Computed values

Task: estimate the r2SCAN result for Ir2RuBa4O10 in No. 36.
Answer: average atomic basin volume of barium from Bader analysis 22.8 Å^3, average atomic basin volume of ruthenium from Bader analysis 10.0 Å^3, average atomic basin volume of iridium from Bader analysis 11.9 Å^3 and average atomic basin volume of oxygen from Bader analysis 12.8 Å^3

Q: What does r²SCAN+rVV10 shifted to the HSE06 gap give for KBr2F in No. 123?
A: The theoretical blueshift of the absorption onset from the bandgap is 1.59 eV, the direct-transition absorption onset at α = 10 × 10⁴ cm⁻¹ is 4.13 eV, the optical absorption coefficient for vertical transitions at a wavelength of 589 nm is 0.00 per μm and the η_max of an ideal 0.5 μm thick solar cell (direct transitions only) is 1.7 %.